## MgAl2TiO6 (R3, rhombohedral)
r²SCAN results
static relative permittivity: 14.2

## GaAlSb2 (R3m, rhombohedral)
HSEsol results
static relative permittivity: 13.0

## Ba2SrWO6 (R-3, rhombohedral)
r²SCAN results
static relative permittivity: 28.4

## YAgP2S6 (P-31c, trigonal)
r²SCAN and r²SCAN+rVV10 results
static relative permittivity: 9.4